DFT results

When tetragonal CaLa4Se5 in I4/m, tetragonal is calculated with r2SCAN+rVV10, the plasma frequency is 4.07 eV, the rms Fermi velocity is 5.97 ×10⁵ m/s, the resistivity times mean free path is 18.9 ×10⁻¹⁶ Ω m², the lowest plasma frequency is 3.77 eV, the highest plasma frequency is 4.61 eV and the resistivity times mean free path along best axis is 15.1 ×10⁻¹⁶ Ω m². When tetragonal FePt6V in P4/mmm, tetragonal is calculated with r²SCAN, the plasma frequency is 3.98 eV, the rms Fermi velocity is 3.60 ×10⁵ m/s, the resistivity times mean free path is 12.1 ×10⁻¹⁶ Ω m², the lowest plasma frequency is 3.11 eV, the highest plasma frequency is 4.36 eV and the resistivity times mean free path along best axis is 10.4 ×10⁻¹⁶ Ω m². When Ta2Ru3Pd3 in Pmmm is calculated with r²SCAN, the plasma frequency is 4.87 eV, the rms Fermi velocity is 4.75 ×10⁵ m/s, the resistivity times mean free path is 11.0 ×10⁻¹⁶ Ω m², the lowest plasma frequency is 3.83 eV, the highest plasma frequency is 5.61 eV and the resistivity times mean free path along best axis is 7.96 ×10⁻¹⁶ Ω m². We ran r²SCAN on cubic AlGaGe in F-43m, cubic and found that its plasma frequency is 3.70 eV, its rms Fermi velocity is 7.23 ×10⁵ m/s and its resistivity times mean free path is 30.3 ×10⁻¹⁶ Ω m². When tetragonal B2BeMg2Rh5 in P4/mbm, tetragonal is calculated with r²SCAN, the plasma frequency is 4.81 eV, the rms Fermi velocity is 6.09 ×10⁵ m/s, the resistivity times mean free path is 13.4 ×10⁻¹⁶ Ω m², the lowest plasma frequency is 3.35 eV, the highest plasma frequency is 6.85 eV and the resistivity times mean free path along best axis is 6.70 ×10⁻¹⁶ Ω m². When orthorhombic CoPSc in Pnma, orthorhombic is calculated with r²SCAN, the plasma frequency is 1.68 eV, the rms Fermi velocity is 2.18 ×10⁵ m/s, the resistivity times mean free path is 40.5 ×10⁻¹⁶ Ω m², the lowest plasma frequency is 1.55 eV, the highest plasma frequency is 1.79 eV and the resistivity times mean free path along best axis is 35.2 ×10⁻¹⁶ Ω m². When tetragonal Sb2ScZr in I4_1/amd, tetragonal is calculated with r2SCAN+rVV10, the plasma frequency is 3.85 eV, the rms Fermi velocity is 5.37 ×10⁵ m/s, the resistivity times mean free path is 19.0 ×10⁻¹⁶ Ω m², the lowest plasma frequency is 2.96 eV, the highest plasma frequency is 4.23 eV and the resistivity times mean free path along best axis is 16.3 ×10⁻¹⁶ Ω m². When monoclinic Au2Ca8Pt in C2/m, monoclinic is calculated with r²SCAN, the plasma frequency is 2.40 eV, the rms Fermi velocity is 3.43 ×10⁵ m/s, the resistivity times mean free path is 31.5 ×10⁻¹⁶ Ω m², the lowest plasma frequency is 2.14 eV, the highest plasma frequency is 2.59 eV and the resistivity times mean free path along best axis is 28.2 ×10⁻¹⁶ Ω m².